Computed values

Formula & Symmetry & Theory & Remark & Total magnetic moment [μB/formula unit] \\
\hline
HfZr2GeO8 & I-42m, #121 & DFT-r2SCAN & - & 0.00 \\
Cs2O & Pbcn, #60 & r2SCAN+rVV10 & - & 0.00 \\
K2PdH4 & I4/mmm, #139 & DFT-r2SCAN & - & 0.00 \\
K2TaRuO6 & Fm-3m, #225 & r2SCAN-L & not the ground state & 2.41 \\
LaFe2BSi & Cmcm, #63 & DFT-PBE & another spin order may be lower & 2.08 \\
MgGeO2(OH)2 & P21, #4 & HSE06+D3 & - & 0.00 \\
LiMg4GaO6 & Fmmm, #69 & DFT-HSE06 & - & 0.00 \\
1T-VS2 & - & r2SCAN-L & - & 0.91 \\
CuGaO2 & P3m1 & DFT-r2SCAN & - & 0.25 \\
Ba3CaAlO4(AsO4) & Pc, #7 & DFT-r2SCAN & - & 0.00 \\
Pb2NiMoO6 & Fm-3m, #225 & DFT-PBEsol & other calculations of this phase find no net moment & 2.0 \\
Li2S3 & Cmcm, #63 & r2SCAN+rVV10 & - & 0.00 \\
LaMoB4 & Pbam, #55 & DFT-r2SCAN & - & 0.00 \\
LiCuNiF6 & P42nm, #102 & r2SCAN+U & - & 0.00 \\
Hg2WSe2 & R3m, #160 & HSEsol & - & 0.00 \\
RbAgMn3Se4 & P2 & r2SCAN+rVV10 & - & 5.00 \\
MnFe & Pm-3m, #221 & DFT (LDA) & other calculations of this phase find no net moment & 2.91 \\
Rb3ScNp2S6 & C2/m & r2SCAN+rVV10 & - & 8.00 \\
HfTe & P4/nmm, #129 & optB86b-vdW & - & 0.00 \\
cubic Mn3Ga & Fm-3m, #225 & AM05+SOC & - & 0.05 \\
Sc2V2CoCu & P4/mmm & DFT-PBEsol & another spin order may be lower & 0.69 \\
SrSnSi5N8 & Pmn21 & DFT-HSE06 & - & 0.00 \\
BaFe2ZrO6 & P4/mmm, #123 & DFT-r2SCAN & another spin order may be lower & 7.91 \\
Lu2Zr4O11 & Cm & DFT-r2SCAN & - & 0.00 \\